{"compound": "BaAs3", "space_group": "C2/m, no. 12", "method": "r2SCAN", "volume of the conventional unit cell (Z = 4) [Å³]": 448.9}
{"compound": "Mg2CoTa2O8", "space_group": "C2/c, no. 15", "method": "r2SCAN+U", "volume of the conventional unit cell [Å³]": 577.2, "number of formula units Z": 4}
{"compound": "NaFeO2", "space_group": "I-42d, no. 122", "method": "r2SCAN", "volume of the conventional unit cell [Å³]": 212.8, "number of atoms in the cell": 16}
{"compound": "CdBiP", "space_group": "I2_12_12_1, no. 24", "method": "PET-OMAD-S (machine-learned potential)", "volume of the conventional unit cell (Z = 4) [Å³]": 315.3}
{"compound": "Cd2CrAl3O8", "space_group": "R-3m, no. 166", "method": "MACE-MPA-0 (machine-learned potential)", "volume of the conventional unit cell (hexagonal axes, Z = 3) [Å³]": 465.2}
{"compound": "K2AgVTe4", "space_group": "Fddd", "method": "AM05", "volume of the conventional unit cell (64 atoms) [Å³]": 2200, "volume per atom [Å³]": 34.38}
{"compound": "NiV2O6", "space_group": "C2/m, no. 12", "method": "r2SCAN+U", "volume of the conventional unit cell [Å³]": 198.4, "number of atoms in the cell": 18, "volume per atom [Å³]": 11.02}
{"compound": "SrCaTe2O6", "space_group": "P-1, no. 2", "method": "r2SCAN", "volume of the conventional unit cell [Å³]": 325.6, "number of formula units Z": 2, "volume per atom [Å³]": 16.28}
{"compound": "Fe6GaTl", "space_group": "P4/mmm, no. 123", "method": "r2SCAN", "volume of the conventional unit cell (Z = 1) [Å³]": 106.0}
{"compound": "Lu3O", "space_group": "P6_3/mcm, no. 193", "method": "r2SCAN+SOC", "volume of the conventional unit cell [Å³]": 171.0, "number of atoms in the cell": 8, "volume per atom [Å³]": 21.37}
{"compound": "TaWMo2P4", "space_group": "Pmm2, no. 25", "method": "PET-OMat-S (machine-learned potential)", "volume of the conventional unit cell [Å³]": 119.2, "number of formula units Z": 1}
{"compound": "TaTiCo6", "space_group": "P-6m2", "method": "PBEsol", "volume of the conventional unit cell (8 atoms) [Å³]": 90.44, "volume per atom [Å³]": 11.31}